| Formula | Space group | Method | Remark | Result |
|---|---|---|---|---|
| ScBN2 | C2/m | r2SCAN | - | cell volume (16 atoms) 148.6 Å³; volume per atom 9.289 Å³ |
| monoclinic KCuTe3 | P21/m | r2SCAN+rVV10 | - | unit cell volume 333.7 Å³; number of formula units Z 2 |
| orthorhombic NbGa3 | Fmmm | MACE-MPA-0 (machine-learned potential) | - | cell volume V (16 atoms) 252.4 Å³; volume per atom 15.77 Å³ |
| monoclinic Rb2Np2TiS6 | C2/m | r2SCAN+rVV10 | - | conventional cell volume 613.6 Å³; number of atoms in the cell 22; volume per atom 27.89 Å³ |
| trigonal Sc3Y2InAl3N9 | P31m | PET-OMAD-S (machine-learned potential) | - | cell volume (18 atoms) 198.2 Å³ |
| orthorhombic Ag2ZnSiSe3S | Pmn21 | PBEsol | - | volume of the unit cell (Z = 2) 361.9 Å³; volume per atom 22.62 Å³ |
| orthorhombic In2GaSb3 | Cmc21 | r2SCAN | - | cell volume V (Z = 4) 792.4 Å³ |
| hexagonal KMgBO3 | P63/mmc | r2SCAN+rVV10 | - | cell volume V (12 atoms) 130.1 Å³ |
| hexagonal Sc2Te | P63/mmc | PBEsol | - | unit cell volume (Z = 2) 150.7 Å³ |
| ThAu2Al2 | P4/nmm | r2SCAN | - | unit-cell volume (10 atoms) 201.2 Å³ |
| ZnCdSn2P3Sb | P1 | LDA | - | unit cell volume (8 atoms) 199.1 Å³ |
| rhombohedral VTeS | R-3m | r2SCAN+rVV10 | - | cell volume (hexagonal axes, 18 atoms) 401.6 Å³ |
| monoclinic Cr4O5(OH)3 | Pm | r2SCAN+U | - | unit cell volume (Z = 1) 122.4 Å³ |
| rhombohedral Bi2SiSe4 | R3m | r2SCAN+rVV10 | - | unit cell volume (hexagonal axes) 556.9 Å³; number of formula units Z 3 |
| trigonal SrAl2Si2O8 | P-3 | AM05 | - | unit cell volume (Z = 1) 180.1 Å³ |
| monoclinic VZrS3Se | Cm | r2SCAN+D3(BJ) | - | cell volume V (12 atoms) 251.0 Å³ |
| Ac2Si2S7 | P21/c | r2SCAN | - | unit cell volume (Z = 4) 1149 Å³; volume per atom 26.12 Å³ |
| monoclinic Sn2VO5 | P21/c | r2SCAN+U+rVV10 | - | unit cell volume (Z = 8) 783.4 Å³ |
| Zn2RhO4 | Imma | r2SCAN | - | conventional cell volume (28 atoms) 305.2 Å³ |
| tetragonal Sc4AlInSi4 | P4/m | PBEsol | - | unit cell volume 175.9 Å³; number of formula units Z 1; volume per atom 17.59 Å³ |
| hexagonal C6N6O3 | P63/m | r2SCAN+D3(BJ) | doubtful | unit-cell volume 386.8 Å³; number of atoms in the cell 30; volume per atom 12.89 Å³ |
| K2LiOCl | P4/mmm | LDA | - | volume of the conventional unit cell 98.07 Å³; number of formula units Z 1 |
| Ga6AlPSb6 | Imm2 | PET-OMAD-S (machine-learned potential) | - | unit cell volume 760.2 Å³; number of formula units Z 2 |
| tetragonal TaMo8 | I4/mmm | HSE06 | - | volume of the unit cell (18 atoms) 281.7 Å³ |